According to r2SCAN+U, Mn3Sn(PO4)4 in #6 has a net magnetic moment of 0.00 μB/formula unit.

According to PBEsol+SOC, TiNb5W2Co4 in I4/mmm (remark: doubtful: the result may owe much to the strain of another method's geometry; another spin order may be lower) has a net magnetic moment of 4.12 μB/formula unit.

At the r²SCAN level, NbO2F in Cmmm shows a net magnetic moment of 0.00 μB/formula unit.

At the PBEsol+SOC level, ZrTaNi2Si4 in #99 shows a net magnetic moment of 0.44 μB/formula unit.